DFT results

Hf2TiN3 (I4/mmm, No. 139), Mg interstitial (Mg(i)) | r2SCAN | single-atom magnesium binding energy in the host: -8.07 eV | insertion voltage for a single Mg atom: -4.04 V | ΔV on adding one Mg atom: 16.7 Å^3 | difference in total cell magnetic moment (with minus without one interstitial Mg atom): 0.00 Bohr magnetons